{"formula": "VPO5", "sg": "P-1", "xc": "r2SCAN", "mass density [g/cc]": 3.05, "ΔE vs. competing phases [meV/atom]": 182, "cohesive energy [eV/atom]": 5.43}
{"formula": "RbNaNpO4", "sg": "I4mm", "xc": "r2SCAN", "nearest-neighbour bond length d(Np–O) [Å]": 1.88, "nearest-neighbour bond length d(Na–O) [Å]": 2.56, "nearest-neighbour bond length d(Rb–O) [Å]": 2.74}
{"formula": "NaSr2YSe4", "sg": "P2/m", "xc": "r²SCAN+rVV10 shifted to the HSE06 gap", "computed absorption threshold measured from the band-gap energy [eV]": 1.15, "lowest photon energy with direct absorption coefficient α_dir ≥ 10 μm⁻¹ [eV]": 3.44, "α at 589 nm (direct transitions only) [per μm]": 0.00, "theoretical maximum power conversion efficiency of a 0.5 μm thick solar cell from direct absorption [%]": 2.7}
{"formula": "Co5Ni", "sg": "P4/mmm", "xc": "HSE06", "remark": "doubtful: the run may have ended in a false, metastable or unconverged electronic or spin state", "C11 [GPa]": 103.1, "C12 [GPa]": 32.39, "C13 [GPa]": 151.7, "C33 [GPa]": 241.6, "C44 [GPa]": 116.6}
{"formula": "AgInSiSe4", "sg": "I-4", "xc": "HSE06", "computed band gap [eV]": 2.4}
{"formula": "Cd3SeS2", "sg": "Fdd2", "case": "selenium interstitial (Se(i))", "xc": "r²SCAN+rVV10 with HSE06 band edges", "(2+/+) CTL above the VBM [eV]": 0.40, "(2+/+) CTL below the CBM [eV]": 1.50, "(+/0) CTL above the VBM [eV]": 0.53, "(+/0) CTL below the CBM [eV]": 1.37}
{"formula": "YSc2InN", "sg": "P4/mmm", "xc": "PBEsol", "room-temperature resistivity [micro-ohm cm]": 23}
{"formula": "SrBi2B4O10", "sg": "P-1", "case": "(010) slab, a half layer of O termination above B", "xc": "r2SCAN", "occupied surface-state energy referenced to the valence band top [eV]": 0.25, "E_CBM − E_SS (lowest unoccupied surface state) [eV]": 0.15, "isotropic surface stress f (tensile positive) [N/m]": -0.1}
{"formula": "Nb2Te3", "sg": "C2/m", "case": "migration of the tellurium vacancy, path: the easiest", "xc": "r²SCAN+rVV10 on a learned potential's paths", "activation energy for migration [eV]": 1.41}
{"formula": "Ta4Cr2C3", "sg": "P3m1", "xc": "PBEsol", "min. optical phonon freq. at Γ (imag. as negative) [1/cm]": 58.50}
{"formula": "InGa7N8", "sg": "Cm", "case": "gallium-on-indium antisite (Ga(In)), in equilibrium with the competing phases the host would decompose into", "xc": "r²SCAN with HSE06 band edges", "remark": "Its formation energy is below zero at every Fermi level, so either the crystal takes up this defect in bulk, or a competing phase that would limit it isn't listed", "midgap formation energy [eV]": -0.55}
{"formula": "NaCl-type PuAs", "xc": "r²SCAN+rVV10", "DOS at the Fermi level [per eV per atom]": 0.19}